DFT results

## AlBP2 (space group R3m), -0.8% uniaxial strain along [0001]
DFT-PBEsol results
lowest ω_opt(Γ) (< 0 if imaginary): 127.2 1/cm

## Al2GaN3 (space group Immm), on the lattice of Sc2GaN3
MACE-MPA-0 (machine-learned potential) results
lowest ω_opt(Γ) (< 0 if imaginary): -257.0 1/cm

## YTlS2 (space group R-3m)
DFT-PBEsol results
lowest ω_opt(Γ) (< 0 if imaginary): 50.79 1/cm
average lattice thermal conductivity at 300 K: 2.196 W m⁻¹ K⁻¹
basal-plane (⊥ c) lattice thermal conductivity at T = 300 K: 2.487 W m⁻¹ K⁻¹
lattice thermal conductivity κL along c at 300 K: 1.611 W m⁻¹ K⁻¹
isotopically pure lattice thermal conductivity κ_pure at 300 K, averaged over x, y and z: 2.204 W m⁻¹ K⁻¹

## WIr2Ti (space group P4/mmm)
PET-MAD-S 1.6 (machine-learned potential) results
lowest ω_opt(Γ) (< 0 if imaginary): 85.78 1/cm

## YBi2Pb (space group P4/mmm)
PET-OMat-S (machine-learned potential) results
lowest ω_opt(Γ) (< 0 if imaginary): 46.03 1/cm

## AlB2-type ScB2, at 6 GPa
DFT-PBEsol results
lowest ω_opt(Γ) (< 0 if imaginary): 443.7 1/cm
basal-plane resistivity due to electron-phonon scattering at 300 K: 6.779 μΩ·cm
c-axis electron-phonon resistivity at 300 K: 8.013 μΩ·cm
electron-phonon coupling parameter: 0.295
electron MFP at 300 K: 14.93 nm
experimental value: ScB2 (P6/mmm) at ambient pressure: resistivity = 55 μΩ cm (293 K, approximate, read from a figure)

## hcp Hf, +4.5% shear strain between [1-100] and [11-20]
DFT-r2SCAN results
lowest ω_opt(Γ) (< 0 if imaginary): 86.14 1/cm

## TaN (space group P63/mmc)
DFT-PBEsol results
lowest ω_opt(Γ) (< 0 if imaginary): 121.8 1/cm
basal-plane resistivity due to electron-phonon scattering at 300 K: 24.13 μΩ·cm
c-axis electron-phonon resistivity at 300 K: 15.60 μΩ·cm
electron-phonon coupling parameter: 0.183
electron MFP at 300 K: 15.27 nm
experimental value: TaN (hexagonal): resistivity = 128 μΩ cm (298 K), resistivity = 135 μΩ cm (293 K)